First-principles data

At the HSE level, CoAs2Te2O10 (space group No. 2) shows a theoretical E_g (direct) of 3.59 eV and a theoretical energy gap including spin-orbit interaction of 3.48 eV. According to r²SCAN, CsHSi2O5 (space group No. 62) has a formation energy per atom of -2.59 eV atom⁻¹.